Calculated properties

compound  space group  case  theory  remark  result
La2Zn3Sn  Fmmm  -  r²SCAN  -  average volume per atom 24.7 Å³/atom
P6_3/mmc WSe2(0001) on I4_1/amd BaCu2O2(100)  -  -  r2SCAN+rVV10  -  work of interfacial separation 0.53 J m⁻²; shortest interfacial contact distance 2.45 Å; interface dipole potential 0.38 eV
Al2In2P3Sb  #25  in the In2Al2P3As lattice  HSE06  -  computed E_g (direct) 1.138 eV
Bi2Se2S  #62  substitutional erbium impurity at the bismuth site (Er_Bi), Wyckoff position 4c at (0.01, 0.25, 0.17), growth conditions giving the defect its lowest formation energy  r2SCAN+rVV10 with HSE06 band edges  further charges may be stable  defect formation energy at the valence band maximum (q = +2) -0.16 eV; defect formation energy at the valence band maximum (q = 0) 0.46 eV; defect formation energy at the valence band maximum (q = -2) 3.59 eV
Ir7Co  #225  -  r²SCAN  -  bulk modulus 349 GPa
Ni3Pt6CoFe2  #12  -  optPBE-vdW  -  E_form -0.15 eV atom⁻¹
CuCo4Sc  #216  -  r²SCAN  -  imaginary part of the interband dielectric function at 3 eV 14; imaginary part of the interband dielectric function at 5 eV 8.6
Heusler SnTiCo2  -  -  r²SCAN  -  magnitude of the Co spin magnetic moment with spin-orbit coupling 1.25 Bohr magnetons; magnitude of the Ti spin magnetic moment with spin-orbit coupling 0.23 Bohr magnetons; net spin moment μ_S from a spin-orbit calculation 2.00 μB per formula unit